formula; symmetry; method; result
NaRhCl6; R-3; HSE06; formation energy -0.63 eV per atom
cubic GeTe(110)/c-BN(110) junction; -; r²SCAN+rVV10 with HSE06 band edges; "valence offset (film less substrate) 3.46 eV; conduction offset (film less substrate) -2.05 eV"